Formula, Space group, Theory, Remark, "E_mix (ref. ZrCo2Al and ScCo2Al, both Pm-3m) [meV per atom]"
tetragonal Al2Co4ScZr, No. 123, HSE12s, doubtful: the reference from which the result counts may be unsound, -267.9